Computed values

Q: What does DFT (r2SCAN) give for a (001) slab of SrSiO3 (strontium metasilicate) (P2_12_12_1) (O-terminated, with Sr beneath)?
A: The E_surf is 0.6 J/m².

Q: What does rev-vdW-DF2 give for the L10 RhV (101) surface (film thickness 8.7 Å) (remark: doubtful: it includes the strain energy of another functional's geometry)?
A: The E_surf is 2.6 J/m².

Q: What does DFT (r2SCAN) give for the AlZnEr (10-10) surface (P6_3/mmc) (terminated by half a layer of Er, with ZnAl beneath)?
A: The E_surf is 1.9 J/m².

Q: What does PET-MAD-S 1.6 (machine-learned potential) give for the Sc4AsTe3 (100) surface (I4/mmm) (film thickness 14.2 Å)?
A: The E_surf is 0.4 J/m².

Task: estimate the DFT (r2SCAN) result for the (101) surface of ScO (Pmmn) (ending in 2 O over O).
Answer: E_surf 0.9 J/m²

Q: What does GAM give for the AlIrMo (100) surface (Imma) (film thickness 13.7 Å)?
A: The E_surf is 2.3 J/m².

Task: estimate the DFT (PBEsol) result for the NbTi2CN2 (110) surface (I4/mmm) (film thickness 8.6 Å).
Answer: E_surf 1.5 J/m²

Task: estimate the DFT (r2SCAN) result for the chalcopyrite SnBeAs2 (211) surface.
Answer: E_surf 0.9 J/m²

Q: What does DFT (r2SCAN) give for the SnGa2ZnN4 (102) surface (I-42m)?
A: The E_surf is 1.9 J/m².

Q: What does DFT (r2SCAN) give for the (10-10) surface of Ni2Ga (P63/mmc) (no spin)?
A: The E_surf is 2.0 J/m².

Q: What does r²SCAN+rVV10 give for the Cd2Au2Cs (112) surface (I4/mmm)?
A: The E_surf is 0.5 J/m².

Task: estimate the DFT (r2SCAN) result for the FeMnSi (10-10) surface (P-62m) (Mn-terminated, with Si beneath).
Answer: E_surf 2.3 J/m²